Simulation summary

SrCu2GeSe4 (P3221) by MACE-MPA-0+D3(BJ) (machine-learned potential) → volume of the unit cell (Z = 3) 560.2 Å³
TiSi (Cmmm) by r2SCAN (remark: doubtful: a label or description may not fit the structure that was computed) → volume of the unit cell 57.61 Å³, number of atoms in the cell 4
Mg2Cu2BeSi (Ama2) by r2SCAN → cell volume V 322.1 Å³, number of atoms in the cell 24
SrCo$_2$O$_4$ (No. 11) by r2SCAN → unit cell volume (14 atoms) 154.1 Å³
HgBe$_5$S$_3$Se$_3$ (No. 156) by PBEsol → volume of the conventional unit cell (Z = 1) 205.5 Å³
MgNi$_4$S$_5$ (No. 82) by r2SCAN+rVV10 → unit cell volume 349.2 Å³, number of atoms in the cell 20
Sc$_3$In$_4$Si$_2$ (No. 189) by PBEsol → cell volume 184.8 Å³, number of formula units Z 1, volume per atom 20.54 Å³
Ag$_2$Bi$_2$SeSF$_4$ (No. 38) by HSE06 → unit cell volume 425.0 Å³, number of formula units Z 2
PtNb2Se6 (C2/m) by rev-vdW-DF2 → cell volume (Z = 2) 395.1 Å³
Na$_2$Nb$_3$S$_6$Te (No. 189) by PBEsol → conventional cell volume (Z = 1) 243.2 Å³
ordered Hf$_{0.25}$Zr$_{0.25}$Ti$_{0.5}$O$_2$ (No. 6) by PBE → unit cell volume 132.9 Å³, number of atoms in the cell 12
HfZrCSi (No. 123) by r2SCAN → volume of the unit cell (Z = 1) 64.28 Å³, volume per atom 16.07 Å³
Fr$_2$GeCl$_4$ (No. 139) by PBEsol → unit cell volume 472.9 Å³, number of atoms in the cell 14
CuAgZn2 (Fm-3m) by revTPSS → volume of the unit cell (Z = 4) 216.9 Å³
ordered Sn$_{0.375}$Ge$_{0.0625}$Si$_{0.5625}$ (No. 160) by PET-MAD-S 1.6 (machine-learned potential) → unit cell volume (hexagonal axes) 1226 Å³, number of atoms in the cell 48, volume per atom 25.53 Å³
Hf$_2$OsIn$_3$ (No. 194) by HSE06 → unit cell volume (Z = 2) 238.1 Å³
TaVNb$_2$O$_{10}$ (No. 8) by PET-OMAD-S (machine-learned potential) → cell volume 368.8 Å³, number of formula units Z 2
ordered Cd$_{0.75}$Mg$_{0.25}$S$_{0.75}$Se$_{0.25}$ (No. 160) by PET-OMAD-S (machine-learned potential) → conventional cell volume (hexagonal axes, 24 atoms) 599.5 Å³
Cd$_2$Ni$_3$Si (No. 166) by HSE06 → unit cell volume (hexagonal axes, 18 atoms) 245.4 Å³, volume per atom 13.63 Å³
Sc$_2$SbSe (No. 160) by mBEEF → conventional cell volume (hexagonal axes, Z = 3) 279.4 Å³
theta-Al$_2$O$_3$ (No. 12) by r2SCAN → cell volume V 187.3 Å³, number of formula units Z 4
AuCu (R-3m) by r2SCAN → unit cell volume (hexagonal axes) 89.31 Å³, number of atoms in the cell 6
W$_3$Al (No. 71) by EAM (force field) → cell volume 132.0 Å³, number of atoms in the cell 8
Nb$_2$S$_3$ (No. 11) by HSE06 → unit cell volume 178.0 Å³, number of atoms in the cell 10
PdNi2Si2 (I4/mmm) by PBEsol → cell volume V 127.9 Å³, number of atoms in the cell 10
SrLaNO (No. 160) by PET-OMat-S (machine-learned potential) → unit cell volume (hexagonal axes) 220.5 Å³, number of formula units Z 3, volume per atom 18.38 Å³
KC$_9$ (No. 12) by r2SCAN+rVV10 → conventional cell volume (Z = 4) 498.8 Å³, volume per atom 12.47 Å³
MgGeO$_2$ (No. 99) by LDA → conventional cell volume (12 atoms) 172.1 Å³
Sc2AlN3 (R3) by PET-OMat-S+D3(BJ) (machine-learned potential) → conventional cell volume (hexagonal axes) 441.3 Å³, number of formula units Z 6
B2 RhAl by TM → conventional cell volume (2 atoms) 26.34 Å³
Lu (No. 194) by r2SCAN+rVV10 → volume of the unit cell (2 atoms) 57.58 Å³
YTiRu2 (P4/mmm) by PBEsol → unit cell volume 65.70 Å³, number of formula units Z 1